DFT results

HSE predicts that vacancy on a fourfold site next to Nb and Sr in HfO₂ at a relative chemical potential Δμ(O) of −4 eV has a depth of the first electron of 2.33 eV and a correlation energy U of 0.572 eV.